Calculated properties

## Ba7Sr8LuO2(O2)15 in P1, triclinic
r²SCAN0 results
unit cell volume: 733.4 Å³
number of atoms in the cell: 48
volume per atom: 15.28 Å³

## Ge3Se in Cmcm
hybrid DFT (HSE06) results
unit cell volume: 326.3 Å³
number of formula units Z: 4
volume per atom: 20.40 Å³

## Sc2GaN3 in Pmmm, orthorhombic
PET-OMAD-S (machine-learned potential) results
unit cell volume: 127.8 Å³
number of atoms in the cell: 12

## In3PAs2 in P3m1, trigonal
DFT (PBEsol) results
unit cell volume (6 atoms): 163.0 Å³